DFT results

Formula & Symmetry & System & Method & Surface EA [eV] \\
\hline
BaSnS2 & P21/c & (010) surface, 11.9 Å film & LDA & 2.2 \\
HfSSe & Cm & sheet, 2 layers & r²SCAN & 5.1 \\